Calculated properties

Calculations on KTlTe [#62] with DFT (PBEsol) yield a conventional cell volume of 430.3 Å³ and a number of formula units Z of 4.
Calculations on MoWAl [#107] with LAK yield a unit cell volume of 95.24 Å³ and a number of atoms in the cell of 6.
With r²SCAN+U, we obtain for Ni5O8 [#12] a cell volume of 246.0 Å³ and a number of atoms in the cell of 26.
Calculations on CeP2O7 [Pa-3] with r²SCAN+U yield a cell volume of 692.0 Å³ and a number of atoms in the cell of 40.
Calculations on double perovskite La2NiRuO6 with r²SCAN+U yield a cell volume (Z = 2) of 246.4 Å³.
With r²SCAN+rVV10, we obtain for Ni6Al5Ga [#65] a unit-cell volume of 280.2 Å³ and a number of atoms in the cell of 24.
Calculations on Cs2CaCl2I2 [#139] with PBEsol+D3(BJ) yield a unit-cell volume (14 atoms) of 517.9 Å³.
Calculations on Zr2TaC3 [#12] with r2SCAN meta-GGA yield a unit cell volume of 295.7 Å³ and a number of formula units Z of 4.